With PET-OMat-S (machine-learned potential), we obtain for Ag3NbSe2Te2 in Fmm2 a unit cell volume (Z = 4) of 871.5 Å³.
With r2SCAN, we obtain for CePd3In2 in Pnma a unit cell volume (24 atoms) of 475.2 Å³.
Calculations on YCrWO6 in Pna21 with r2SCAN+U yield a unit cell volume of 412.6 Å³ and a number of formula units Z of 4.
With rev-vdW-DF2, we obtain for TiHfPt2Se8 in P2/m a unit cell volume of 271.9 Å³ and a number of atoms in the cell of 12.
With r2SCAN+D3(BJ), we obtain for Ca2USb2O10 in C2/m a unit cell volume of 412.1 Å³ and a number of atoms in the cell of 30.
Calculations on MgGa in P-6m2 with r2SCAN+SOC yield a unit cell volume of 38.63 Å³ and a number of formula units Z of 1.
Calculations on gallium(III) arsenide in R-3m with PBEsol yield a unit cell volume (hexagonal axes, 12 atoms) of 276.3 Å³.
With PET-MAD-S 1.6 (machine-learned potential), we obtain for Sn4PbSe5S in C2/m a unit cell volume (22 atoms) of 610.3 Å³.